DFT results

In$_{3}$PAs$_{2}$ [Imm2, No. 44] was studied in DFT-PBEsol, where its conventional cell volume (12 atoms) equals 327.0 Å³.
Within r2SCAN+rVV10, SrBi$_{2}$O$_{4}$ [Pbam, No. 55] is found to have a conventional cell volume of 561.4 Å³ and a number of formula units Z of 4.
Within PET-OMat-S (machine-learned potential), cadmium sulfate [Cmcm] is found to have a conventional cell volume (Z = 4) of 332.9 Å³.
Pb$_{2}$CGe [P3m1, No. 156] was studied in PET-OMat-S (machine-learned potential), where its conventional cell volume (8 atoms) equals 186.6 Å³.